DFT results

MoGeO2 in R-3m, no. 166, uniaxial [11-20] strain of -3%, laterally clamped; SevenNet-0 (machine-learned potential) (remark: without LO-TO splitting); highest zone-center phonon: 606 cm⁻¹
CrTeS in P3m1, no. 156, T = 600 K; r²SCAN+rVV10; median speed (heat carriers along the worst direction): 1.2 km/s; median lifetime (heat carriers along the worst direction): 19 ps